Simulation summary

Formula  Symmetry  Method  Result
α-germanium monosulfide  -  r2SCAN+rVV10  volume of the conventional unit cell (8 atoms) 168.6 Å³
Mn4GeC2As  P-6m2  DFT (PBEsol)  volume of the conventional unit cell 86.05 Å³; number of formula units Z 1
NaNd₅Se₈ (sodium neodymium selenide)  I4̄, tetragonal  r2SCAN+rVV10  volume of the conventional unit cell 707.0 Å³; number of atoms in the cell 28; volume per atom 25.25 Å³
intermetallic Au₂PdAg  F4̄3m, cubic  PET-OMat-S (machine-learned potential)  volume of the conventional unit cell 276.5 Å³; number of formula units Z 4
MgZrO3  I4/mcm  PET-MAD-S 1.6+D3(BJ) (machine-learned potential)  volume of the conventional unit cell 247.0 Å³; number of formula units Z 4; volume per atom 12.35 Å³
RbAuS2  P4/mbm  PET-OMat-S (machine-learned potential)  volume of the conventional unit cell 223.9 Å³; number of atoms in the cell 8; volume per atom 27.99 Å³
BaNiNpSe₃ (barium nickel neptunium selenide)  Cmcm, orthorhombic  r2SCAN+rVV10  volume of the conventional unit cell 610.8 Å³; number of atoms in the cell 24
Rh3InPbS2  R-3m  r2SCAN+rVV10  volume of the conventional unit cell (hexagonal axes, 21 atoms) 381.8 Å³
ScTiSnN  P-6m2  rSCAN  volume of the conventional unit cell (Z = 2) 124.3 Å³
Li₃Fe₅Mo₂O₁₀ (lithium iron molybdenum oxide)  P1̄, triclinic  r2SCAN+U  volume of the conventional unit cell (Z = 1) 200.0 Å³; volume per atom 10.00 Å³
CaCu5-type LaCu₅  -  DFT (PBEsol)  volume of the conventional unit cell (6 atoms) 90.94 Å³
Sc₂O₂Te  I4/mmm, tetragonal  DFT (r2SCAN)  volume of the conventional unit cell (Z = 2) 163.2 Å³
germanium carbide  P6̄m2, hexagonal  GFN1-xTB (tight binding)  volume of the conventional unit cell (2 atoms) 22.67 Å³; volume per atom 11.34 Å³
CoI2  P-4m2  r2SCAN+rVV10  volume of the conventional unit cell 103.8 Å³; number of atoms in the cell 3; volume per atom 34.59 Å³
intermetallic La₃CoRu  P2₁/m, monoclinic  DFT (r2SCAN)  volume of the conventional unit cell (Z = 2) 254.2 Å³
Rh₅(BF₄)F₁₄  P1̄, triclinic  DFT (r2SCAN)  volume of the conventional unit cell (Z = 2) 559.2 Å³; volume per atom 11.65 Å³